Q: What does r2SCAN with hybrid band edges give for 4H-SiC with an a-Ge0.5Nb0.5O1.93N0.21 overlayer (remark: a learned potential made the glass)?
A: The hole barrier is 2.19 eV.